Calculated properties

GaAuSTe (Pm) was studied in PET-OMat-S (machine-learned potential), where its conventional cell volume (Z = 2) equals 228.1 Å³.
Within r²SCAN+U, xanthiosite (nickel orthoarsenate) is found to have a conventional cell volume (Z = 4) of 563.7 Å³.
GaW6Si (Pmma) was studied in r2SCAN meta-GGA, where its conventional cell volume (Z = 2) equals 243.8 Å³ and its volume per atom equals 15.24 Å³.
LiAlSe2 (lithium aluminum diselenide) (Cm) was studied in GGA-PBEsol, where its conventional cell volume (Z = 2) equals 182.3 Å³.
AuLi2Sb (F-43m) was studied in GGA-PBEsol, where its conventional cell volume equals 275.6 Å³ and its number of atoms in the cell equals 16.
Within r2SCAN meta-GGA, RhPTe (Pbca) is found to have a conventional cell volume (24 atoms) of 456.7 Å³.
Within MACE-MPA-0 (machine-learned potential), InPdZrLi (P4/nmm) is found to have a conventional cell volume of 149.4 Å³ and a number of atoms in the cell of 8.
Within r2SCAN meta-GGA, SnAlCa (P6_3/mmc) is found to have a conventional cell volume (12 atoms) of 311.4 Å³.
AlGa2Sb3 (I-4m2) was studied in RPBE, where its conventional cell volume equals 371.3 Å³ and its number of formula units Z equals 2.
Si4SeS5O2 (P1) was studied in r2SCAN meta-GGA, where its conventional cell volume (Z = 1) equals 253.4 Å³.
Within r2SCAN meta-GGA, ZrHf2Ge (Cmcm) is found to have a conventional cell volume (Z = 4) of 331.4 Å³ and a volume per atom of 20.71 Å³.
PtRhSb (Pnma) was studied in r2SCAN meta-GGA, where its conventional cell volume (12 atoms) equals 207.2 Å³ and its volume per atom equals 17.27 Å³.
BiSnSbSe4 (R3m) was studied in rev-vdW-DF2, where its conventional cell volume (hexagonal axes, Z = 3) equals 587.7 Å³ and its volume per atom equals 27.98 Å³.
Within GGA-PBE, HfSiC2 (P3m1) is found to have a conventional cell volume (Z = 2) of 106.1 Å³ and a volume per atom of 13.27 Å³.
Within r²SCAN+SOC, OsLaSi3 (Fmm2) is found to have a conventional cell volume of 367.0 Å³, a number of formula units Z of 4 and a volume per atom of 18.35 Å³.
TiHf2O6 (P-3m1) was studied in vdW-DF-cx, where its conventional cell volume equals 118.9 Å³ and its number of formula units Z equals 1.
Pt6FeCr (P4/mmm) was studied in DFT-LDA, where its conventional cell volume equals 112.9 Å³ and its number of formula units Z equals 1.
Within DFT-LDA, Fr2AsOF5 (I4mm) is found to have a conventional cell volume of 354.4 Å³ and a number of atoms in the cell of 18.
Within r²SCAN+rVV10, SnZrS4 (P2_1/m) is found to have a conventional cell volume (12 atoms) of 300.8 Å³.
ScK3Si2O7 (P6_3/mmc) was studied in r2SCAN meta-GGA, where its conventional cell volume equals 374.7 Å³ and its number of atoms in the cell equals 26.
In4B2AsP5 (Cm) was studied in PET-OMAD-S (machine-learned potential), where its conventional cell volume (Z = 2) equals 487.1 Å³.
Zn2Pt3Sc3 (P6_3/mcm) was studied in r2SCAN meta-GGA, where its conventional cell volume equals 285.6 Å³ and its number of formula units Z equals 2.
ZrTiSi2O8 (Pm) was studied in GGA-PBEsol, where its conventional cell volume equals 226.0 Å³, its number of formula units Z equals 1 and its volume per atom equals 18.84 Å³.
Within r²SCAN+U, Mn2V2O7 (Fdd2) is found to have a conventional cell volume (Z = 8) of 1159 Å³.
HfZrMo6N8 (Fmmm) was studied in GGA-PBEsol, where its conventional cell volume equals 665.9 Å³ and its number of formula units Z equals 4.
LaTeCl (Pnma) was studied in GGA-PBE, where its conventional cell volume (12 atoms) equals 345.0 Å³ and its volume per atom equals 28.75 Å³.
BiSc3S6 (Pnma) was studied in r²SCAN+rVV10, where its conventional cell volume (80 atoms) equals 1755 Å³.
Within GGA-PBE, SnGe3 (Pmn2_1) is found to have a conventional cell volume of 214.4 Å³ and a number of formula units Z of 2.
Zn4CuPt3 (Cmcm) was studied in r2SCAN meta-GGA, where its conventional cell volume (Z = 4) equals 444.7 Å³.
Within optB86b-vdW, 2H-tungsten telluride is found to have a conventional cell volume of 152.8 Å³ and a number of atoms in the cell of 6.
Cd3SnSe4 (Pm-3m) was studied in MS-PBEl, where its conventional cell volume equals 192.8 Å³ and its number of atoms in the cell equals 8.
Al2GaSc2P5 (Imm2) was studied in SevenNet-0 (machine-learned potential), where its conventional cell volume (20 atoms) equals 458.4 Å³.